ordered LaIn0.25Al0.75 (space group R-3m)
functional: r²SCAN
La 5d electron count per atom (filled states): 2.3
DOS-weighted average of E − EF over occupied La 5d states: -1.83 eV
La 4f electron count per atom (filled states): 0.1
DOS-weighted average of E − EF over occupied La 4f states: -0.99 eV
In 5s electron count per atom (filled states): 1.2
DOS-weighted average of E − EF over occupied In 5s states: -5.41 eV

Ni2MnAl (space group I4/mmm)
functional: r²SCAN
Ni 3d electron count per atom (filled states): 8.9
DOS-weighted average of E − EF over occupied Ni 3d states: -2.62 eV
Mn 3d electron count per atom (filled states): 5.6
DOS-weighted average of E − EF over occupied Mn 3d states: -3.06 eV
Al 3p electron count per atom (filled states): 2.8
DOS-weighted average of E − EF over occupied Al 3p states: -4.01 eV

Pd4PtTi2 (space group C2/m)
functional: r²SCAN
Ti 3d electron count per atom (filled states): 2.7
DOS-weighted average of E − EF over occupied Ti 3d states: -2.26 eV
Pd 4d electron count per atom (filled states): 9.2
DOS-weighted average of E − EF over occupied Pd 4d states: -3.20 eV
Pt 5d electron count per atom (filled states): 9.0
DOS-weighted average of E − EF over occupied Pt 5d states: -3.66 eV

O8P2Rb2V (space group Pnma)
functional: r²SCAN+U
O 2p electron count per atom (filled states): 5.0
occupied O 2p band center relative to the valence band maximum: -3.97 eV

La4Bi2SbN2 (space group C2/m)
functional: r²SCAN+rVV10
La 5d electron count per atom (filled states): 1.8
DOS-weighted average of E − EF over occupied La 5d states: -2.50 eV
La 4f electron count per atom (filled states): 0.2
DOS-weighted average of E − EF over occupied La 4f states: -1.70 eV
Bi 6s electron count per atom (filled states): 1.7
DOS-weighted average of E − EF over occupied Bi 6s states: -10.26 eV

FeK6S4 (space group P63mc)
functional: r²SCAN+rVV10
K 3p electron count per atom (filled states): 6.0
occupied K 3p band center relative to the valence band maximum: -15.16 eV
Fe 3d electron count per atom (filled states): 6.4
occupied Fe 3d band center relative to the valence band maximum: -3.31 eV
S 3p electron count per atom (filled states): 5.3
occupied S 3p band center relative to the valence band maximum: -2.87 eV

Al2Au2Y (space group P4/nmm)
functional: r²SCAN
Y 4d electron count per atom (filled states): 2.1
DOS-weighted average of E − EF over occupied Y 4d states: -2.25 eV
Au 5d electron count per atom (filled states): 9.6
DOS-weighted average of E − EF over occupied Au 5d states: -5.64 eV
Al 3p electron count per atom (filled states): 2.5
DOS-weighted average of E − EF over occupied Al 3p states: -3.38 eV

Ca4Ce3N8Np (space group R-3m)
functional: r²SCAN
Ce 5d electron count per atom (filled states): 1.7
occupied Ce 5d band center relative to the valence band maximum: -2.63 eV
Ce 4f electron count per atom (filled states): 0.9
occupied Ce 4f band center relative to the valence band maximum: -1.64 eV
Np 6d electron count per atom (filled states): 1.7
occupied Np 6d band center relative to the valence band maximum: -2.70 eV

Cl2Cs3F5Hg2 (space group I4/mmm)
functional: r²SCAN+rVV10
Cs 5p electron count per atom (filled states): 6.0
occupied Cs 5p band center relative to the valence band maximum: -6.08 eV
Hg 5d electron count per atom (filled states): 9.9
occupied Hg 5d band center relative to the valence band maximum: -4.61 eV
Cl 3p electron count per atom (filled states): 5.7
occupied Cl 3p band center relative to the valence band maximum: -1.61 eV

AlBr4Fr (space group Pnma)
functional: r²SCAN+rVV10
Al 3p electron count per atom (filled states): 1.6
Br 4p electron count per atom (filled states): 5.5
occupied Br 4p band center relative to the valence band maximum: -1.15 eV

C12H24S4 (space group P21)
functional: r²SCAN+rVV10
C 2p electron count per atom (filled states): 3.3
occupied C 2p band center relative to the valence band maximum: -5.61 eV
H 1s electron count per atom (filled states): 0.7
occupied H 1s band center relative to the valence band maximum: -5.57 eV
S 3p electron count per atom (filled states): 4.2
occupied S 3p band center relative to the valence band maximum: -2.47 eV

Br6PbPu (space group C2/m)
functional: r²SCAN+rVV10
Br 4p electron count per atom (filled states): 5.2
occupied Br 4p band center relative to the valence band maximum: -1.80 eV

Au3CsGa2 (space group Pnma)
functional: r²SCAN
Cs 5p electron count per atom (filled states): 6.0
DOS-weighted average of E − EF over occupied Cs 5p states: -9.66 eV
Au 5d electron count per atom (filled states): 9.7
DOS-weighted average of E − EF over occupied Au 5d states: -4.73 eV
Ga 4s electron count per atom (filled states): 1.3
DOS-weighted average of E − EF over occupied Ga 4s states: -6.75 eV

MoNi4Cu2 (space group Cmmm)
functional: r²SCAN
Mo 4d electron count per atom (filled states): 5.4
DOS-weighted average of E − EF over occupied Mo 4d states: -3.35 eV
Ni 3d electron count per atom (filled states): 8.8
DOS-weighted average of E − EF over occupied Ni 3d states: -1.89 eV
Cu 3d electron count per atom (filled states): 9.8
DOS-weighted average of E − EF over occupied Cu 3d states: -2.92 eV

La4P6Rh7 (space group Im-3m)
functional: r²SCAN
P 3p electron count per atom (filled states): 3.5
DOS-weighted average of E − EF over occupied P 3p states: -4.27 eV

AuBa3Ge2In3 (space group P-62m)
functional: r²SCAN
In 5p electron count per atom (filled states): 2.2
DOS-weighted average of E − EF over occupied In 5p states: -2.46 eV
Ge 4s electron count per atom (filled states): 1.6
DOS-weighted average of E − EF over occupied Ge 4s states: -7.65 eV
Ge 4p electron count per atom (filled states): 3.5
DOS-weighted average of E − EF over occupied Ge 4p states: -1.42 eV

AgCo2Ti3 (space group P4/mmm)
functional: r²SCAN
Ti 3d electron count per atom (filled states): 2.9
DOS-weighted average of E − EF over occupied Ti 3d states: -1.90 eV
Co 3d electron count per atom (filled states): 7.8
DOS-weighted average of E − EF over occupied Co 3d states: -2.51 eV
Ag 4d electron count per atom (filled states): 9.7
DOS-weighted average of E − EF over occupied Ag 4d states: -5.32 eV

Hf2Ni2Pd2Sb4Zr (space group Pm)
functional: r²SCAN
Hf 5d electron count per atom (filled states): 3.1
DOS-weighted average of E − EF over occupied Hf 5d states: -2.91 eV
Zr 4d electron count per atom (filled states): 3.1
DOS-weighted average of E − EF over occupied Zr 4d states: -2.66 eV
Ni 3d electron count per atom (filled states): 8.9
DOS-weighted average of E − EF over occupied Ni 3d states: -2.29 eV

ZrRhCu4 (space group F-43m)
functional: r²SCAN
Zr 4d electron count per atom (filled states): 3.2
DOS-weighted average of E − EF over occupied Zr 4d states: -2.45 eV
Rh 4d electron count per atom (filled states): 8.5
DOS-weighted average of E − EF over occupied Rh 4d states: -2.00 eV
Cu 3d electron count per atom (filled states): 9.7
DOS-weighted average of E − EF over occupied Cu 3d states: -3.21 eV

La3Pd4Si2 (space group C2/m)
functional: r²SCAN
Si 3p electron count per atom (filled states): 2.9
DOS-weighted average of E − EF over occupied Si 3p states: -2.44 eV

F14In3K5 (space group P4/mnc)
functional: r²SCAN
K 3p electron count per atom (filled states): 6.0
occupied K 3p band center relative to the valence band maximum: -9.19 eV
In 5s electron count per atom (filled states): 0.4
occupied In 5s band center relative to the valence band maximum: -3.87 eV
In 5p electron count per atom (filled states): 0.5
occupied In 5p band center relative to the valence band maximum: -2.22 eV

C14H13BrN2O2S (space group P-1)
functional: r²SCAN+rVV10
C 2p electron count per atom (filled states): 2.9
occupied C 2p band center relative to the valence band maximum: -4.87 eV
H 1s electron count per atom (filled states): 0.7
occupied H 1s band center relative to the valence band maximum: -5.93 eV
O 2p electron count per atom (filled states): 4.8
occupied O 2p band center relative to the valence band maximum: -3.94 eV

Ca2InRh2 (space group Immm)
functional: r²SCAN
Rh 4d electron count per atom (filled states): 8.7
DOS-weighted average of E − EF over occupied Rh 4d states: -1.95 eV
In 5s electron count per atom (filled states): 1.4
DOS-weighted average of E − EF over occupied In 5s states: -5.89 eV
In 5p electron count per atom (filled states): 2.3
DOS-weighted average of E − EF over occupied In 5p states: -2.58 eV

Ca2GaZn7 (space group P-4m2)
functional: r²SCAN
Zn 3d electron count per atom (filled states): 10
DOS-weighted average of E − EF over occupied Zn 3d states: -7.48 eV
Ga 4s electron count per atom (filled states): 1.6
DOS-weighted average of E − EF over occupied Ga 4s states: -6.34 eV
Ga 4p electron count per atom (filled states): 3.5
DOS-weighted average of E − EF over occupied Ga 4p states: -2.74 eV

B2BaNbO6 (space group R-3)
functional: r²SCAN
O 2p electron count per atom (filled states): 5.0
occupied O 2p band center relative to the valence band maximum: -6.30 eV

AuCeSn (space group P63mc)
functional: r²SCAN
Ce 5d electron count per atom (filled states): 2.2
occupied Ce 5d band center relative to the valence band maximum: -2.79 eV
Ce 4f electron count per atom (filled states): 1.2
occupied Ce 4f band center relative to the valence band maximum: -0.65 eV
Au 5d electron count per atom (filled states): 9.5
occupied Au 5d band center relative to the valence band maximum: -5.16 eV

Ru3Sc5 (space group P63/mcm)
functional: r²SCAN
Sc 3d electron count per atom (filled states): 1.8
DOS-weighted average of E − EF over occupied Sc 3d states: -2.01 eV
Ru 4d electron count per atom (filled states): 7.7
DOS-weighted average of E − EF over occupied Ru 4d states: -2.10 eV

C2PSiTa4 (space group P-6m2)
functional: r²SCAN
Ta 5d electron count per atom (filled states): 4.0
DOS-weighted average of E − EF over occupied Ta 5d states: -4.10 eV
Si 3p electron count per atom (filled states): 2.9
DOS-weighted average of E − EF over occupied Si 3p states: -3.48 eV
C 2p electron count per atom (filled states): 3.3
DOS-weighted average of E − EF over occupied C 2p states: -5.25 eV

Al3Hf2Pt (space group R-3m)
functional: r²SCAN
Hf 5d electron count per atom (filled states): 3.1
DOS-weighted average of E − EF over occupied Hf 5d states: -1.99 eV
Pt 5d electron count per atom (filled states): 8.9
DOS-weighted average of E − EF over occupied Pt 5d states: -4.36 eV
Al 3p electron count per atom (filled states): 2.4
DOS-weighted average of E − EF over occupied Al 3p states: -3.75 eV

Cl6LaLiTl2 (space group P21/c)
functional: r²SCAN+rVV10
Tl 6s electron count per atom (filled states): 2.0
occupied Tl 6s band center relative to the valence band maximum: -2.74 eV
Tl 6p electron count per atom (filled states): 0.7
La 5d electron count per atom (filled states): 1.6
La 4f electron count per atom (filled states): 0.2
occupied La 4f band center relative to the valence band maximum: -1.28 eV

AlPtTi (space group P-62c)
functional: r²SCAN
Ti 3d electron count per atom (filled states): 2.8
DOS-weighted average of E − EF over occupied Ti 3d states: -2.03 eV
Pt 5d electron count per atom (filled states): 8.9
DOS-weighted average of E − EF over occupied Pt 5d states: -4.35 eV
Al 3p electron count per atom (filled states): 2.4
DOS-weighted average of E − EF over occupied Al 3p states: -3.42 eV

C14H18Br2N2Pd (space group P-1)
functional: r²SCAN+rVV10
C 2p electron count per atom (filled states): 2.8
occupied C 2p band center relative to the valence band maximum: -4.99 eV
Br 4p electron count per atom (filled states): 5.5
occupied Br 4p band center relative to the valence band maximum: -1.36 eV